Calculated properties

According to r2SCAN, a (111)-oriented ErPt6Ga surface (P4/mmm) has a surface energy of 1.8 J/m².

According to r2SCAN, a (010)-oriented Mg2ZnO3 surface (Ama2) (film thickness 4.0 Å) has a surface energy of 1.0 J/m².

According to r2SCAN, the (311) surface of Ni2Al3Ge (Pn-3m) (no spin) has a surface energy of 1.7 J/m².

According to r2SCAN, the (331) surface of Cd4O3Te (P-43m) has a surface energy of 0.4 J/m².

At the PBEsol level, a (100)-oriented Bi2O2S surface (Pnnm) (film thickness 7.6 Å) shows a surface energy of 0.6 J/m².

According to r2SCAN, a (100)-oriented PdAsSe surface (P213) (AsSe termination above Pd) has a surface energy of 0.5 J/m².

According to r2SCAN+U+rVV10, the (01-18) surface of CaNi4O8 (R-3m) has a surface energy of 1.0 J/m².

According to r2SCAN, a (001)-oriented MgTeO4 surface (P2/c) (O termination above O and MgTe) has a surface energy of 1.5 J/m².